Crystal & Symmetry & System & Method & Result \\
\hline
Cu$_2$PdWTe$_4$ & #111 & temperature: 300, bands: hse06, carriers: electrons, doping: 19 & AMSET (r²SCAN's bands fitted to HSE06's, with spin-orbit coupling) & electron mobility at room temperature (AMSET) 36 cm2/V·s; second-best-axis μ$_n$ at room temperature computed with AMSET 42 cm2/V·s; polar optical phonon (POP) fraction of intrinsic electron scattering at room temperature 67 %; polar optical phonon scattering rate of electrons in the pure crystal at room temperature 23.3 per ps; μ$_n$ from AMSET at room temperature and 10¹⁹ electrons/cm³ 25 cm2/V·s; electrical conductivity σ calculated with AMSET for 10¹⁹ cm⁻³ electron doping at room temperature 41 S/cm \\
KScO$_2$ & #194 & temperature: 300, carriers: electrons, doping: 19 & AMSET in r²SCAN & electron mobility at room temperature (AMSET) 33 cm2/V·s; Seebeck coefficient calculated with AMSET at room temperature and an electron concentration of 10¹⁹ cm⁻³ -331 μV/K \\
Ba$_2$HgCdTe$_4$ & #11 & temperature: 300, bands: hse06, carriers: electrons, doping: 19 & AMSET (r²SCAN's bands fitted to HSE06's, with spin-orbit coupling) & electron mobility at room temperature (AMSET) 36 cm2/V·s; second-best-axis μ$_n$ at room temperature computed with AMSET 14 cm2/V·s; polar optical phonon (POP) fraction of intrinsic electron scattering at room temperature 98 %; polar optical phonon scattering rate of electrons in the pure crystal at room temperature 145.4 per ps; μ$_n$ from AMSET at room temperature and 10¹⁹ electrons/cm³ 76 cm2/V·s; electrical conductivity σ calculated with AMSET for 10¹⁹ cm⁻³ electron doping at room temperature 122 S/cm \\